Simulation summary

cubic zirconium pyrovanadate in Pa3̄, cubic by r2SCAN+U → net moment per formula unit 0.00 μB
tetragonal HgO (mercury monoxide) in I4₁md, tetragonal by r2SCAN+rVV10 → net magnetic moment 0.00 μB per formula unit
orthorhombic SrCaZn in Pnma, orthorhombic by r2SCAN (remark: the magnetic order is undecided) → net magnetisation per formula unit 0.17 μ_B
inverse spinel NiFe2O4 in Imma by BLYP → net magnetic moment 1.97 μB/formula unit